| Compound | Symmetry | Theory | Result |
|---|---|---|---|
| Ca3RhIn3Sn2 | P-62m | r²SCAN | orbital-resolved DOS at E<sub>F</sub> for Ca 3d (eV⁻¹ per Ca atom) 0.47; orbital-resolved DOS at E<sub>F</sub> for Rh 4d (eV⁻¹ per Rh atom) 0.60; orbital-resolved DOS at E<sub>F</sub> for In 5s (eV⁻¹ per In atom) 0.086; orbital-resolved DOS at E<sub>F</sub> for In 5p (eV⁻¹ per In atom) 0.63; orbital-resolved DOS at E<sub>F</sub> for Sn 5s (eV⁻¹ per Sn atom) 0.022; orbital-resolved DOS at E<sub>F</sub> for Sn 5p (eV⁻¹ per Sn atom) 0.55 |
| tetragonal WIr | No. 123 | r²SCAN | orbital-resolved DOS at E<sub>F</sub> for W 5d (eV⁻¹ per W atom) 0.46; orbital-resolved DOS at E<sub>F</sub> for Ir 5d (eV⁻¹ per Ir atom) 0.26 |
| ZnMn2S4 | Fd-3m | r²SCAN | orbital-resolved DOS at E<sub>F</sub> for Zn 3d (eV⁻¹ per Zn atom) 0.018; orbital-resolved DOS at E<sub>F</sub> for Mn 3d (eV⁻¹ per Mn atom) 0.50; orbital-resolved DOS at E<sub>F</sub> for S 3p (eV⁻¹ per S atom) 0.45 |
| tetragonal La<sub>2</sub>Ni<sub>4</sub>Ga<sub>3</sub>Al | No. 115 | r²SCAN | orbital-resolved DOS at E<sub>F</sub> for La 5d (eV⁻¹ per La atom) 0.82; orbital-resolved DOS at E<sub>F</sub> for La 4f (eV⁻¹ per La atom) 0.084; orbital-resolved DOS at E<sub>F</sub> for Ni 3d (eV⁻¹ per Ni atom) 0.58; orbital-resolved DOS at E<sub>F</sub> for Ga 4s (eV⁻¹ per Ga atom) 0.053; orbital-resolved DOS at E<sub>F</sub> for Ga 4p (eV⁻¹ per Ga atom) 0.62; orbital-resolved DOS at E<sub>F</sub> for Al 3p (eV⁻¹ per Al atom) 0.57 |
| monoclinic Yb<sub>4</sub>Mn<sub>2</sub>Sn<sub>5</sub> | No. 12 | r²SCAN | orbital-resolved DOS at E<sub>F</sub> for Yb 5d (eV⁻¹ per Yb atom) 0.20; orbital-resolved DOS at E<sub>F</sub> for Yb 4f (eV⁻¹ per Yb atom) 1.36; orbital-resolved DOS at E<sub>F</sub> for Mn 3d (eV⁻¹ per Mn atom) 0.24; orbital-resolved DOS at E<sub>F</sub> for Sn 5s (eV⁻¹ per Sn atom) 0.024; orbital-resolved DOS at E<sub>F</sub> for Sn 5p (eV⁻¹ per Sn atom) 0.19 |
| Ta7Nb5 | Immm | r²SCAN | orbital-resolved DOS at E<sub>F</sub> for Ta 5d (eV⁻¹ per Ta atom) 1.09; orbital-resolved DOS at E<sub>F</sub> for Nb 4d (eV⁻¹ per Nb atom) 1.14 |
| V7Al | R-3m | r²SCAN | orbital-resolved DOS at E<sub>F</sub> for V 3d (eV⁻¹ per V atom) 1.16; orbital-resolved DOS at E<sub>F</sub> for Al 3p (eV⁻¹ per Al atom) 0.29 |
| monoclinic V<sub>2</sub>Co<sub>4</sub>Ni<sub>3</sub> | No. 12 | r²SCAN | orbital-resolved DOS at E<sub>F</sub> for V 3d (eV⁻¹ per V atom) 0.88; orbital-resolved DOS at E<sub>F</sub> for Co 3d (eV⁻¹ per Co atom) 1.02; orbital-resolved DOS at E<sub>F</sub> for Ni 3d (eV⁻¹ per Ni atom) 0.70 |
| rhombohedral Au<sub>2</sub>GaGe | No. 160 | r²SCAN | orbital-resolved DOS at E<sub>F</sub> for Au 5d (eV⁻¹ per Au atom) 0.10; orbital-resolved DOS at E<sub>F</sub> for Ga 4s (eV⁻¹ per Ga atom) 0.14; orbital-resolved DOS at E<sub>F</sub> for Ga 4p (eV⁻¹ per Ga atom) 0.35; orbital-resolved DOS at E<sub>F</sub> for Ge 4s (eV⁻¹ per Ge atom) 0.10; orbital-resolved DOS at E<sub>F</sub> for Ge 4p (eV⁻¹ per Ge atom) 0.54 |
| monoclinic BaPtAuSb<sub>2</sub> | No. 11 | r²SCAN+rVV10 | orbital-resolved DOS at E<sub>F</sub> for Ba 5d (eV⁻¹ per Ba atom) 0.22; orbital-resolved DOS at E<sub>F</sub> for Pt 5d (eV⁻¹ per Pt atom) 0.24; orbital-resolved DOS at E<sub>F</sub> for Au 5d (eV⁻¹ per Au atom) 0.095; orbital-resolved DOS at E<sub>F</sub> for Sb 5s (eV⁻¹ per Sb atom) 0.033; orbital-resolved DOS at E<sub>F</sub> for Sb 5p (eV⁻¹ per Sb atom) 0.37 |
| orthorhombic Ti<sub>2</sub>MoFe | No. 51 | r²SCAN | orbital-resolved DOS at E<sub>F</sub> for Ti 3d (eV⁻¹ per Ti atom) 0.71; orbital-resolved DOS at E<sub>F</sub> for Mo 4d (eV⁻¹ per Mo atom) 1.11; orbital-resolved DOS at E<sub>F</sub> for Fe 3d (eV⁻¹ per Fe atom) 0.81 |
| ThSbSe | P4/nmm | r²SCAN+rVV10 | orbital-resolved DOS at E<sub>F</sub> for Th 6d (eV⁻¹ per Th atom) 0.49; orbital-resolved DOS at E<sub>F</sub> for Th 5f (eV⁻¹ per Th atom) 0.46; orbital-resolved DOS at E<sub>F</sub> for Sb 5s (eV⁻¹ per Sb atom) 0.030; orbital-resolved DOS at E<sub>F</sub> for Sb 5p (eV⁻¹ per Sb atom) 0.21; orbital-resolved DOS at E<sub>F</sub> for Se 4p (eV⁻¹ per Se atom) 0.037 |